Computed values

MgCr2O4 (#227) (temperature: 300, mass of: O, mass: 52.0) was studied in Boltzmann equation in r²SCAN+U, with O's mass set to 52 (remark: without scattering by spins), where its orientation-averaged phonon thermal conductivity at 300 K from the Boltzmann transport equation using r²SCAN+U and a modified mass for one element equals 39.72 W/m-K, its maximum directional κ_lat at T = 300 K from the phonon BTE with r²SCAN+U force constants and an artificial mass for one element equals 39.72 W/m-K, its r2SCAN+U BTE phonon thermal conductivity κ_ph in the direction of poorest heat conduction at 300 K, with one element's atomic mass changed equals 39.72 W/m-K, its lattice thermal conductivity anisotropy ratio κ_max/κ_min at 300 K (BTE, r2SCAN+U, one element's mass changed) equals 1.00, its average isotopically pure lattice thermal conductivity at 300 K (BTE, r2SCAN+U, atomic mass of one element modified) equals 40.32 W/m-K and its κ_lat(300 K) along the a axis from the BTE with r2SCAN+U force constants and mass substitution on one element equals 39.72 W/m-K.